Simulation summary

When perovskite MnCaO₃ (#62) (temperature: 300) is calculated with Boltzmann equation in the hybrid HSE06, the average phonon broadening relative to mode frequency at 300 K from the BTE with the HSE06 hybrid functional is 1.69 % and the relative coherence contribution to the lattice thermal conductivity at 300 K (BTE, HSE06) is 8.45 %.